DFT results

Calculations on Mn$_{12}$Ge$_5$ [R32] with r2SCAN+DMFT at 600 K with a fixed double counting yield a magnetic ions' share of the states at the poorer edge of the gap by DMFT, taken as 0 if there is no gap or a wide band sets it of 0.00 % and a mean lasting moment of the Mn atoms by DMFT of 2.97 μB. With PBEsol+DMFT at 600 K, we obtain for OsLi$_6$N$_4$ [P4$_2$/nmc] (double counting: following, bands: pbesol, kelvin: 600) a magnetic ions' share of the states at the poorer edge of the gap by DMFT, taken as 0 if there is no gap or a wide band sets it of 0.00 %. Calculations on W$_3$TiN$_4$ [Pm-3m] with PBEsol+DMFT at 600 K with a fixed double counting yield a magnetic ions' share of the states at the poorer edge of the gap by DMFT, taken as 0 if there is no gap or a wide band sets it of 0.00 %. With PBEsol+DMFT at 600 K with a fixed double counting, we obtain for VCo$_2$Si [Fm-3m] a magnetic ions' share of the states at the poorer edge of the gap by DMFT, taken as 0 if there is no gap or a wide band sets it of 0.00 %. Calculations on schreibersite (Fe$_3$P) (u: 6.6, double counting: fixed, bands: r2scan, kelvin: 300) with r2SCAN+DMFT at 300 K with U = 6.6 eV and a fixed double counting yield a magnetic ions' share of the states at the poorer edge of the gap by DMFT, taken as 0 if there is no gap or a wide band sets it of 0.00 %. With PBEsol+DMFT at 600 K, we obtain for Sc2TiN3 [C2/m] a magnetic ions' share of the states at the poorer edge of the gap by DMFT, taken as 0 if there is no gap or a wide band sets it of 0.00 %. With r2SCAN+DMFT at 600 K with a fixed double counting, we obtain for Mo$_5$B$_6$ [Cmmm] a magnetic ions' share of the states at the poorer edge of the gap by DMFT, taken as 0 if there is no gap or a wide band sets it of 0.00 %. With PBEsol+DMFT at 600 K with a fixed double counting, we obtain for GaFe$_9$ [P4/mmm] (double counting: fixed, bands: pbesol, kelvin: 600) a magnetic ions' share of the states at the poorer edge of the gap by DMFT, taken as 0 if there is no gap or a wide band sets it of 0.00 % and a mean lasting moment of the Fe atoms by DMFT of 1.77 μB. Calculations on Pt$_4$Si [P4/nmm] with r2SCAN+DMFT at 600 K with a fixed double counting yield a magnetic ions' share of the states at the poorer edge of the gap by DMFT, taken as 0 if there is no gap or a wide band sets it of 0.00 %. With PBEsol+DMFT at 600 K with a fixed double counting, we obtain for Al$_2$Ru$_3$MnMo$_2$ [Pn-3m] (double counting: fixed, bands: pbesol, kelvin: 600) a magnetic ions' share of the states at the poorer edge of the gap by DMFT, taken as 0 if there is no gap or a wide band sets it of 0.00 %. With r2SCAN+DMFT at 600 K with a fixed double counting, we obtain for Cr$_2$TaC$_2$P [P6$_3$/mmc] (double counting: fixed, bands: r2scan, kelvin: 600) a magnetic ions' share of the states at the poorer edge of the gap by DMFT, taken as 0 if there is no gap or a wide band sets it of 0.00 %. With r2SCAN+DMFT at 600 K with a fixed double counting, we obtain for Heusler InFeCo$_2$ (double counting: fixed, bands: r2scan, kelvin: 600) a magnetic ions' share of the states at the poorer edge of the gap by DMFT, taken as 0 if there is no gap or a wide band sets it of 0.00 % and a mean lasting moment of the Fe atoms by DMFT of 2.68 μB.